Crystal & Space group & Method & Result \\
\hline
V$_2$Ga & Cmcm, #63 & r²SCAN & elastic modulus c$_{11}$ 253 GPa; elastic modulus c$_{12}$ 90.8 GPa; elastic modulus c$_{13}$ 129 GPa; elastic modulus c$_{22}$ 201 GPa; elastic modulus c$_{23}$ 111 GPa; elastic modulus c$_{33}$ 182 GPa \\
Ba2MgPt2In3 & Cm & r²SCAN & elastic modulus c$_{11}$ 46.3 GPa; elastic modulus c$_{12}$ 33.0 GPa; elastic modulus c$_{13}$ 27.1 GPa; elastic modulus c$_{22}$ 93.2 GPa; elastic modulus c$_{23}$ 53.7 GPa; elastic modulus c$_{33}$ 88.3 GPa \\
HgZnS$_2$ & Pna2$_1$, #33 & r²SCAN & elastic modulus c$_{11}$ 98.2 GPa; elastic modulus c$_{12}$ 54.9 GPa; elastic modulus c$_{13}$ 44.1 GPa; elastic modulus c$_{22}$ 101 GPa; elastic modulus c$_{23}$ 46.1 GPa; elastic modulus c$_{33}$ 121 GPa \\
Ba$_3$SrSn$_2$ & Ibam, #72 & r²SCAN & elastic modulus c$_{44}$ 10.1 GPa; elastic modulus c$_{55}$ 17.2 GPa; elastic modulus c$_{66}$ 10.7 GPa \\
Ho$_2$Re$_3$Si$_5$ & P4/mnc, #128 & r²SCAN & elastic modulus c$_{11}$ 337 GPa; elastic modulus c$_{12}$ 128 GPa; elastic modulus c$_{13}$ 110 GPa; elastic modulus c$_{33}$ 258 GPa; elastic modulus c$_{44}$ 87.2 GPa; elastic modulus c$_{66}$ 119 GPa \\
K$_2$SrNb$_6$Cl$_{18}$ & R$\bar{3}$, #148 & r²SCAN & elastic modulus c$_{11}$ 41.8 GPa; elastic modulus c$_{12}$ 13.8 GPa; elastic modulus c$_{13}$ 14.2 GPa; elastic modulus c$_{33}$ 45.1 GPa; elastic modulus c$_{44}$ 13.8 GPa; elastic modulus c$_{14}$ -2.5 GPa \\
C$_2$H$_7$O$_2$N$_3$ & P$\bar{1}$, #2 & r2SCAN+rVV10 & elastic modulus c$_{45}$ -1.7 GPa; elastic modulus c$_{46}$ 1.7 GPa; elastic modulus c$_{56}$ 0.8 GPa \\
CrFe$_6$Al$_5$ & Cmmm, #65 & r²SCAN & elastic modulus c$_{44}$ 121 GPa; elastic modulus c$_{55}$ 109 GPa; elastic modulus c$_{66}$ 23.7 GPa \\
Ba$_3$Se$_2$S & Immm, #71 & r2SCAN+rVV10 & elastic modulus c$_{11}$ 73.5 GPa; elastic modulus c$_{12}$ 14.5 GPa; elastic modulus c$_{13}$ 39.6 GPa; elastic modulus c$_{22}$ 98.0 GPa; elastic modulus c$_{23}$ 14.4 GPa; elastic modulus c$_{33}$ 73.5 GPa \\
ScZr$_2$N$_2$ & Immm, #71 & r²SCAN & elastic modulus c$_{44}$ 98.1 GPa; elastic modulus c$_{55}$ 53.3 GPa; elastic modulus c$_{66}$ 126 GPa \\
Cu2GaSeS2 & Cc & r²SCAN & elastic modulus c$_{11}$ 129 GPa; elastic modulus c$_{12}$ 59.4 GPa; elastic modulus c$_{13}$ 53.1 GPa; elastic modulus c$_{22}$ 126 GPa; elastic modulus c$_{23}$ 55.5 GPa; elastic modulus c$_{33}$ 134 GPa \\
LaFeZr$_2$N$_4$ & Cmcm, #63 & r²SCAN & elastic modulus c$_{11}$ 343 GPa; elastic modulus c$_{12}$ 135 GPa; elastic modulus c$_{13}$ 105 GPa; elastic modulus c$_{22}$ 386 GPa; elastic modulus c$_{23}$ 120 GPa; elastic modulus c$_{33}$ 334 GPa \\